First-principles data

When orthorhombic ordered Cs0.25Rb0.5K0.25H (Cmmm) is calculated with DFT-HSE06, the cell volume V (16 atoms) is 439.2 Å³ and the volume per atom is 27.45 Å³.

We ran DFT-HSE06 on orthorhombic RuTa5 (Cmmm) and found that its cell volume V is 204.5 Å³ and its number of formula units Z is 2.

When trigonal MoRe2Se4Te2 (P3m1) is calculated with rVV10, the cell volume V (Z = 1) is 216.6 Å³.

When triclinic Cu28La3NbO48 (P1) is calculated with r2SCAN+U, the cell volume V (Z = 1) is 772.8 Å³.